When Hg₃ZnSeSTe₂ [P3m1, trigonal] ((1+1) SL) is calculated with PBEsol, the single-crystal elastic constant C44 is 12.67 GPa, the highest Gamma-point phonon wavenumber of the calculated cell is 258.9 cm-1, the isotropic Poisson ratio (VRH) is 0.360, the polycrystalline longitudinal sound velocity is 3.071 km/s, the transverse acoustic velocity vT in polycrystalline form is 1.437 km/s and the ΘD (elastic) is 156.5 K. When TaNb₂VN₄ [P6̄m2, hexagonal] is calculated with MACE-MPA-0 (machine-learned potential), the single-crystal elastic constant C44 is 88.72 GPa, the isotropic Poisson ratio (VRH) is 0.320, the polycrystalline longitudinal sound velocity is 7.457 km/s, the transverse acoustic velocity vT in polycrystalline form is 3.836 km/s and the ΘD (elastic) is 585.5 K.